Simulation summary

At the PET-MAD, harmonic, at constant volume, on a structure that the potential relaxed and DFT didn't level, monoclinic In2AlO4 (P2/m, No. 10) shows a MLIP harmonic CV(298 K) of 130.9 J/(mol K).
According to GGA-PBEsol, orthorhombic K2Li2SeS (Imma, No. 74) has an orientationally averaged electronic relative permittivity εr,∞ of 3.936, an orientation-averaged linear thermal expansion coefficient αL(300 K) of 27.67 10⁻⁶/K, a Grüneisen coefficient at a temperature of 300 K of 1.358, a Cp at 300 K of 141.78 J/(mol K), a S(298.15 K) of 189.54 J/(mol K) and an orientationally averaged refractive index in the long-wavelength limit of 1.984.
According to PET-OMAD-S (machine-learned potential), rhombohedral Mg4GeSn (R-3m, No. 166) has a lowest zone-center optical phonon frequency (negative if imaginary) of 63.52 cm-1, an orientation-averaged linear thermal expansion coefficient αL(300 K) of 19.63 10⁻⁶/K, a linear thermal expansion coefficient perpendicular to the c axis at 300 K of 24.64 10⁻⁶/K, a c-axis coefficient of thermal expansion (CTE) at 300 K of 9.627 10⁻⁶/K, a Grüneisen coefficient at a temperature of 300 K of 1.605 and a Cp at 300 K of 144.72 J/(mol K).
According to PET-OMAD-S (machine-learned potential), tetragonal GaAlPN (P-4m2, No. 115) has a lowest zone-center optical phonon frequency (negative if imaginary) of 90.27 cm-1, an orientation-averaged linear thermal expansion coefficient αL(300 K) of 7.137 10⁻⁶/K, a Grüneisen coefficient at a temperature of 300 K of 1.172, a Cp at 300 K of 79.40 J/(mol K) and a S(298.15 K) of 77.92 J/(mol K).
According to r²SCAN, orthorhombic MgRh6In5 (Cmmm, No. 65) has an energy above the convex hull of 0.0 meV atom⁻¹, a cohesive energy Ec of 4.43 eV/atom, a D(EF) of 0.20 per eV per atom, a bare linear specific-heat coefficient γb of 5.8 mJ/(mol K²) and a mass per unit volume of 10.41 g/cc.
At the r2SCAN, harmonic, at constant volume level, NaBa3Ti5Ta3O21 (Cmc21) (element: Ti) shows an isochoric heat capacity at 298 K from r2SCAN harmonic lattice dynamics of 637 J/(mol K).
At the r²SCAN level, orthorhombic ScNiRhIr (Pmmm, No. 47) shows an energy above the convex hull of 61 meV atom⁻¹, a cohesive energy Ec of 5.87 eV/atom, a D(EF) of 0.91 per eV per atom, a bare linear specific-heat coefficient γb of 8.60 mJ/(mol K²), a mass per unit volume of 11.73 g/cc and a formation energy with SOC of -0.553 eV/atom.
According to r²SCAN, cubic MnCuZnGa (F-43m, No. 216) has an energy above the convex hull of 82 meV atom⁻¹, a cohesive energy Ec of 2.95 eV/atom, a D(EF) of 0.39 per eV per atom, a bare linear specific-heat coefficient γb of 3.68 mJ/(mol K²) and a mass per unit volume of 7.79 g/cc.
At the r²SCAN level, orthorhombic VFeNiRh (Pmmm, No. 47) shows an energy above the convex hull of 0.0 meV atom⁻¹, a cohesive energy Ec of 5.15 eV/atom, a D(EF) of 0.43 per eV per atom, a bare linear specific-heat coefficient γb of 4.08 mJ/(mol K²) and a mass per unit volume of 9.03 g/cc.
According to r2SCAN+rVV10, monoclinic CoPdSe4 (P2/m, No. 10) has an energy above the convex hull of 16 meV atom⁻¹, a cohesive energy Ec of 3.70 eV/atom, a D(EF) of 0.27 per eV per atom, a bare linear specific-heat coefficient γb of 3.78 mJ/(mol K²) and a mass per unit volume of 7.09 g/cc.
At the r²SCAN level, Na2CeInS4 (P2/m) shows an energy above the convex hull of 46 meV atom⁻¹, a cohesive energy Ec of 4.10 eV/atom, a D(EF) of 0.25 per eV per atom, a bare linear specific-heat coefficient γb of 4.72 mJ/(mol K²) and a mass per unit volume of 3.88 g/cc.
According to r²SCAN, orthorhombic CaLaAuSi3 (Fmmm, No. 69) has an energy above the convex hull of 0.0 meV atom⁻¹, a cohesive energy Ec of 4.71 eV/atom, a D(EF) of 0.38 per eV per atom, a bare linear specific-heat coefficient γb of 5.40 mJ/(mol K²), a mass per unit volume of 5.83 g/cc and a formation energy with SOC of -0.816 eV/atom.
According to r2SCAN+rVV10, tetragonal Sr2Eu2Bi2O (I4/mmm, No. 139) has an energy above the convex hull of 0.0 meV atom⁻¹, a cohesive energy Ec of 4.13 eV/atom, a D(EF) of 0.07 per eV per atom, a bare linear specific-heat coefficient γb of 1.05 mJ/(mol K²), a mass per unit volume of 7.21 g/cc and a formation energy with SOC of -1.735 eV/atom.
According to PBEsol+DMFT, Heusler TaCo2Al (ε_[110] = -2.25%, uniaxial) has a Sommerfeld parameter γ of 20.456 mJ/(mol K²).
At the r²SCAN level, amorphous B8Fe73P19 (remark: a learned potential made the glass) shows a phonon entropy at 300 K of 3.19 k_B per atom and a zero-point energy per atom of 44.8 meV atom⁻¹.
At the PBEsol+DMFT level, tetragonal Ni7Ga (I4/mmm, No. 139) (cell parameters taken from Fe7Ga) shows a Sommerfeld parameter γ of 93.20 mJ/(mol K²).
At the PET-OMat, harmonic, at constant volume, on a structure that the potential relaxed and DFT didn't level, orthorhombic ScV2Ge (Cmcm, No. 63) shows a MLIP harmonic CV(298 K) of 92.4 J/(mol K).
At the r2SCAN+rVV10 level, amorphous Ge34Sb15Te51 (remark: a learned potential made the glass) shows a phonon entropy at 300 K of 5.63 k_B per atom and a zero-point energy per atom of 19.9 meV atom⁻¹.
At the r²SCAN level, TiFe2Pd6 (Fmmm) shows an energy above the convex hull of 65 meV atom⁻¹, a cohesive energy Ec of 4.60 eV/atom, a D(EF) of 0.50 per eV per atom, a bare linear specific-heat coefficient γb of 10.53 mJ/(mol K²) and a mass per unit volume of 10.06 g/cc.
According to r²SCAN, Li2CuSb (F-43m) has a vibrational entropy S_vib at T = 50 K of 13.6 J/(mol K), a vibrational entropy S_vib at T = 100 K of 41.6 J/(mol K), a vibrational entropy S_vib at T = 200 K of 88.8 J/(mol K), a vibrational entropy S_vib at T = 298 K of 123.2 J/(mol K), a vibrational entropy S_vib at T = 600 K of 189.2 J/(mol K) and a vibrational entropy S_vib at T = 1000 K of 239.6 J/(mol K).
According to r²SCAN, monoclinic Sr2Zn3Al (Cm, No. 8) has an energy above the convex hull of 8 meV atom⁻¹, a cohesive energy Ec of 2.19 eV/atom, a D(EF) of 0.46 per eV per atom, a bare linear specific-heat coefficient γb of 6.48 mJ/(mol K²) and a mass per unit volume of 4.58 g/cc.
At the r²SCAN level, triclinic PtB (P-1, No. 2) shows an energy above the convex hull of 62 meV atom⁻¹, a cohesive energy Ec of 6.09 eV/atom, a D(EF) of 0.20 per eV per atom, a bare linear specific-heat coefficient γb of 0.94 mJ/(mol K²), a mass per unit volume of 14.55 g/cc and a formation energy with SOC of -0.133 eV/atom. When PtB (hexagonal, P63/mmc) is measured, the density is 17.25 g/cm³ (theoretical density from lattice).
According to r²SCAN, orthorhombic YMgCrS4 (Imma, No. 74) has a vibrational entropy S_vib at T = 50 K of 13.3 J/(mol K), a vibrational entropy S_vib at T = 100 K of 49.7 J/(mol K), a vibrational entropy S_vib at T = 200 K of 127.4 J/(mol K), a vibrational entropy S_vib at T = 298 K of 186.9 J/(mol K), a vibrational entropy S_vib at T = 600 K of 301.7 J/(mol K) and a vibrational entropy S_vib at T = 1000 K of 389.9 J/(mol K).
At the r²SCAN level, CuNiSe4 (P21/c) shows an energy above the convex hull of 0.0 meV atom⁻¹, a cohesive energy Ec of 3.34 eV/atom, a D(EF) of 0.34 per eV per atom, a bare linear specific-heat coefficient γb of 4.80 mJ/(mol K²) and a mass per unit volume of 6.51 g/cc.